Computed values

Ag3LiS2 [Pccm] by r2SCAN+rVV10 → unit cell volume (Z = 2) 255.2 Å³
TiNbPb2O6 [Pmm2] by PBEsol → conventional cell volume (10 atoms) 126.7 Å³
SiO2 [I-4] by Vashishta (force field) → cell volume V 367.1 Å³, number of formula units Z 8
In2TeSe [R3m] by HSEsol → unit-cell volume (hexagonal axes) 387.6 Å³, number of formula units Z 3
ZnYAsO [R-3m] by r2SCAN+D3(BJ) → conventional cell volume (hexagonal axes, Z = 6) 411.1 Å³
In2GaPAs2 [P3m1] by r2SCAN → volume of the unit cell 154.0 Å³, number of atoms in the cell 6
Li2SiSe3 [Cc] by r2SCAN+D3(BJ) → volume of the conventional unit cell 537.0 Å³, number of atoms in the cell 24
t-ZrO2 by PBEsol → volume of the unit cell (6 atoms) 66.59 Å³, volume per atom 11.10 Å³
Al3MgLa2 [R-3m] by r2SCAN+rVV10 → unit cell volume (hexagonal axes, 18 atoms) 419.6 Å³
V4GeSn3 [P-43m] by PET-OMat-S (machine-learned potential) (remark: not the ground state) → unit cell volume 224.2 Å³, number of formula units Z 1, volume per atom 28.03 Å³
Ca4In2Ga2PN3 [I4mm] by r2SCAN → conventional cell volume 463.1 Å³, number of atoms in the cell 24
PbFCl-type LaSeF by r2SCAN → unit cell volume 123.9 Å³, number of formula units Z 2
Ba2SiSe4 [P21/m] by r2SCAN → unit-cell volume 432.0 Å³, number of formula units Z 2, volume per atom 30.86 Å³
CuV2O6 [P-1] by PET-OMat-S (machine-learned potential) → cell volume V 123.5 Å³, number of atoms in the cell 9
Zn2CdS3 [I-4m2] by PBE → conventional cell volume 264.4 Å³, number of formula units Z 2
Mn3O10S2 [P-1] by r2SCAN → unit cell volume 178.4 Å³, number of atoms in the cell 15